Computed values

r²SCAN run on Mg2Pb2SSe3 in P4mm, No. 99 finished: harmonic average of the effective mass of holes over crystal directions = 0.304 m0